With r2SCAN+rVV10, we obtain for Pd(AsF₆)₂ (space group P-1) a maximum phonon wavenumber of 783 cm^-1, a highest Γ-point LO phonon wavenumber of 783 cm^-1, a ⟨ω_ph⟩ of 343 cm^-1, a θ_D (from mean phonon frequency) of 658 K, a largest phonon band gap of 84 cm^-1 and a zero-point vibrational energy (ZPVE) of 63.8 meV/atom.
With DFT (r2SCAN), we obtain for LiAg₃Ir₂O₆ (space group C2/m) (300 K) a lattice thermal conductivity of 4.1 W m⁻¹ K⁻¹, an isotopically pure lattice thermal conductivity of 4.1 W m⁻¹ K⁻¹, a κ_ph with boundary scattering for 100 nm grains of 3.2 W m⁻¹ K⁻¹, a lattice thermal diffusivity (D_lat) of 1.5 mm²/s, a volumetric heat capacity at constant volume of 2.65 MJ/(m³ K) and an anharmonic phonon linewidth as a percentage of phonon frequency (weighted by heat capacity) of 4.0.
With r2SCAN+rVV10, we obtain for Rb₃KPo₂ (space group P-4m2) a V/N of 52.4 A^3/atom.
Calculations on Ca₃Mg₂In (space group P4/mmm) with DFT (r2SCAN) yield a real part of the dielectric function at 633 nm of -7.0 and an imaginary relative permittivity (2nk) at 633 nm of 13.